KH4Cl5 (I41md), gap: HSE06 by the Bethe-Salpeter equation (on r2SCAN's bands) => binding energy of the lowest singlet exciton by the Bethe-Salpeter equation 2.118 eV, height of the first bright exciton above the lowest singlet 197 meV, height of the lowest singlet exciton above the lowest triplet 724.4 meV